DFT results

DFT (r2SCAN) run on Pt3Cu2Ga [Cmmm] finished: ρλ along the worst axis = 13.0 ×10⁻¹⁶ Ω m²
DFT (r2SCAN) run on NaTaSb2O8 [Cmmm] finished: E_hull = 38 meV/atom, E_coh per atom = 5.11 eV atom⁻¹, D_calc = 6.71 g/cc, heat of formation with spin-orbit effects included = -2.031 eV atom⁻¹
DFT (r2SCAN) run on amorphous Zr65N35 (remark: a learned potential made the glass; some cells are partly ordered) finished: Kubo-Greenwood resistivity at room temperature = 258 uOhm cm
r2SCAN with HSE06 band edges run on Zn2SnSiP4 [I-4], hydrogen interstitial (H(i)), under the most favorable growth conditions for the defect finished: formation energy E_f of the defect with charge +1 for a Fermi level at the top of the valence band = 0.66 eV, formation energy E_f of the defect with charge -1 for a Fermi level at the top of the valence band = 3.21 eV
DFT (r2SCAN) run on LuAu3Al7 [R-3c] finished: principal component of the electric field gradient at the lutetium site = 3.97 ×10²¹ V/m², (Vxx − Vyy)/Vzz at the Lu site = 0.00, magnitude of the Lu quadrupole coupling constant = 335 MHz, maximum lutetium nuclear quadrupole resonance (NQR) frequency = 71.8 MHz
DFT (r2SCAN) run on La2AgGaS5 [Cmc21] finished: mean phonon frequency ⟨ω⟩ for Ag atoms = 65 1/cm, mean phonon frequency ⟨ω⟩ for La atoms = 104 1/cm, mean phonon frequency ⟨ω⟩ for Ga atoms = 172 1/cm, mean phonon frequency ⟨ω⟩ for S atoms = 224 1/cm
hybrid DFT (HSE06) run on Zr3TiO8 [I-42m], niobium-on-zirconium substitution (NbZr), 4d position, fractional coordinates 0, 0.5, 0.25 (remark: further charges may be stable) finished: (+1/0) CTL above the VBM = 3.83 eV, (+1/0) CTL below the CBM = 1.30 eV
r2SCAN+rVV10 run on non-crystalline SiO2-CaO-P2O5-Al2O3 (20.3 mol% CaO, 9.6 mol% P2O5 and 3.4 mol% Al2O3, balance SiO2) (remark: a learned potential made the glass) finished: harmonic heat capacity at 100 K = 0.280 kJ/(kg K), harmonic heat capacity at 150 K = 0.428 kJ/(kg K), harmonic heat capacity at 200 K = 0.549 kJ/(kg K), harmonic heat capacity at 250 K = 0.649 kJ/(kg K), harmonic heat capacity at room temperature = 0.732 kJ/(kg K), harmonic heat capacity at 400 K = 0.857 kJ/(kg K)
DFT (r2SCAN) run on Re/4H-SiC(000-1) Schottky contact finished: areal energy density of the interface = 1.88 J/m²
hybrid DFT (HSE06) run on CrNi3Mo4B4 [Aem2] finished: density of electronic states g(E) within roughly 0.4 eV on either side of the Fermi level = 0.437 states/eV per atom
DFT (r2SCAN) run on Pt2Si/ZnO(10-10) Schottky contact finished: areal energy density of the interface = 0.98 J/m²
HSEsol run on Bi3AsSe3 [P21/m] finished: volume per atom = 29.2 Å³/atom
DFT (r2SCAN) run on Sn6Si5C [Cm] finished: lattice constant a = 15.37 Å, lattice parameter b = 4.082 Å, c = 9.941 Å, D_calc = 4.789 g/cc, average nearest-neighbor distance ⟨dNN⟩ = 2.376 Å, angle between the a and c axes of the conventional cell = 105.9 deg
hybrid DFT (HSE06) run on cubic perovskite TlNiF3 [Pm-3m] finished: formation enthalpy = -2.20 eV atom⁻¹
phonons at Γ and the response to a field (r2SCAN) run on TiFeRhAl [F-43m], temperature: 300, bands: hse06, carriers: electrons, doping: 19 finished: relative permittivity εr (static, AMSET input) = 54.0, ħω_po = 42 meV
DFT (r2SCAN) run on Ba4Ir3Ag [Pm] finished: unscreened Drude plasma energy = 1.60 eV, unscreened plasma energy (minimum over polarisation directions) = 0.94 eV, lowest plasmon energy ħω_pl = 9.35 eV, percentage of solar radiation absorbed by an opaque slab = 53 %, T_vis of a 10 nm film = 29 %, spectral width of the hyperbolic regime = 0.00 eV
DFT (r2SCAN) run on metamunirite (sodium metavanadate) finished: conduction-band effective mass = 5.80 m0
DFT (r2SCAN) run on SrAgGa [P63/mmc] finished: imaginary part of the interband dielectric function at 0.5 eV = 40, imaginary part of the interband dielectric function at 0.75 eV = 22, imaginary part of the interband dielectric function at 1 eV = 18, imaginary part of the interband dielectric function at 1.25 eV = 19, imaginary part of the interband dielectric function at 1.5 eV = 16, imaginary part of the interband dielectric function at 2 eV = 6.9
r2SCAN+rVV10 run on Sr2Ag4InBi3 [P-4m2] finished: CIELAB lightness = 70, CIELAB red-green coordinate a* = 2, colour coordinate b* = 0.00, CIE 1976 a,b chroma = 2
DFT (r2SCAN) run on PbPdP2O7 [Pnma] finished: principal component of the electric field gradient at the lead site = -10.2 ×10²¹ V/m², (Vxx − Vyy)/Vzz at the Pb site = 0.17
r2SCAN+rVV10 run on YZn(110)/zinc-blende BN(110) stack (remark: this method failed a lab check: work of separation) finished: work of separation W_sep = 1.54 J/m²
PET-OMat-S (machine-learned potential) run on Sc2Pt2Al [Immm], with the lattice vectors of Sc2Co2Al finished: bulk modulus = 241 GPa
DFT (r2SCAN) run on SrCuSbOSe2 [P21/m], at 300 K finished: phonon frequency below which 50% of the heat is carried = 34 1/cm, phonon frequency below which 90% of the heat is carried = 104 1/cm
DFT (r2SCAN) run on Cu7Ta2Nb3VO18 [C2/m] (remark: the magnetic order is undecided) finished: largest site-resolved magnetic moment = 0.75 μB, μ0M = 0.03 T, ferromagnetic stabilization energy relative to the lowest competing magnetic order = 0.0 meV per magnetic atom
r2SCAN+rVV10 run on Tl3Mn2PuSe6 [C2/m] finished: principal component of the electric field gradient at the manganese site = 0.56 ×10²¹ V/m², (Vxx − Vyy)/Vzz at the Mn site = 0.13, magnitude of the Mn quadrupole coupling constant = 4.49 MHz, maximum manganese nuclear quadrupole resonance (NQR) frequency = 1.34 MHz
DFT (r2SCAN) run on AcAu2In2 [I4/mmm] finished: principal component of the electric field gradient at the actinium site = 21.1 ×10²¹ V/m², (Vxx − Vyy)/Vzz at the Ac site = 0.00, principal component of the electric field gradient at the indium site = -6.95 ×10²¹ V/m², (Vxx − Vyy)/Vzz at the In site = 0.00, magnitude of the In quadrupole coupling constant = 130 MHz, maximum indium nuclear quadrupole resonance (NQR) frequency = 21.6 MHz
HSE06 with spin–orbit coupling run on Ag2CdSnSe2S2 [Fmm2] finished: relaxation-time-normalized electrical conductivity of the undoped crystal at 600 K = 0.00058 ×10¹⁸ per Ω m s, relaxation-time-normalized electrical conductivity of the undoped crystal at 900 K = 0.022 ×10¹⁸ per Ω m s
r2SCAN+rVV10 run on BiAuIn4Se8 [R3m] finished: in-plane electron effective mass m*ab = 0.34 m0, electron effective mass along the c axis = 0.16 m0
DFT (r2SCAN) run on Ta2GaC MAX phase finished: lattice constant a = 3.108 Å, c = 13.58 Å, D_calc = 12.97 g/cc, average nearest-neighbor distance ⟨dNN⟩ = 2.336 Å, minimum distance from Ta to its nearest neighbors = 2.179 Å, d_max from Ta to its first coordination shell = 2.179 Å [experiment: a = 3.1, c = 13.57 Å (MAX phase), density 13.05 g/cm³ (theoretical density from lattice parameters)]
MS2 run on Y2Rh3Cu [R-3m] finished: D_calc = 8.93 g/cc, density of states at the Fermi level = 0.79 per eV per atom
r2SCAN+rVV10 run on CsDyCdTe3 [Cmcm], (0 2 1) slab, half a plane of Dy termination above Te, from the bulk band edges (remark: 4f levels left out) finished: CBM depth below vacuum = 2.23 eV
r2SCAN+rVV10 run on Im-3m Ir3Ge7(110) on Cmc21 Mg2PN3(100) finished: minimum distance across the interface d_min = 2.04 Å, interface dipole potential = 2.55 eV